DFT results

| formula | space group | method | result |
|---|---|---|---|
| intermetallic Hf3Ti6Cr4Ni | P63/mmc | PBE | conventional cell volume (Z = 2) 453.9 Å³; volume per atom 16.21 Å³ |
| BaAg2GeSSe3 | P1 | PET-OMat-S (machine-learned potential) | unit cell volume 217.7 Å³; number of atoms in the cell 8 |
| Hf3N4 (hafnium nitride) | Fd-3m | PBE | volume of the conventional unit cell 754.1 Å³; number of formula units Z 8; volume per atom 13.47 Å³ |
| Y4BiTeSe2 | P2/m | r²SCAN+rVV10 | cell volume V (8 atoms) 213.7 Å³ |
| BaScCuTe3 | P21/m | r2SCAN | unit cell volume 370.5 Å³; number of atoms in the cell 12 |
| intermetallic Fe2PtAu | P4/mmm | PBEsol | cell volume 55.59 Å³; number of atoms in the cell 4; volume per atom 13.90 Å³ |
| ErFe2Si2 (erbium iron silicide) | I4/mmm | PBE | unit cell volume (Z = 2) 147.2 Å³ |
| Sr4ScO5 (strontium scandium oxide) | P-3m1 | r2SCAN | unit cell volume 1415 Å³; number of atoms in the cell 80 |